DFT results

- Ti3Ru2Ir in I4/mmm, I4/mmm order with 56% unlike pairs: PET-MAD-S 1.6 (machine-learned potential) configurational energy (P4/mmm ordering taken as zero) -9.633 meV/atom
- Nb3W4Mo in I4/mmm, I4/mmm order with 50% unlike pairs: DFT (LDA) (remark: doubtful: it includes the strain energy of another functional's geometry) configurational energy (P4/mmm ordering taken as zero) -1.923 meV/atom
- RuRh2In3 in I4/mmm, I4/mmm order with 56% unlike pairs: PET-MAD-S 1.6 (machine-learned potential) configurational energy (P4/mmm ordering taken as zero) -15.99 meV/atom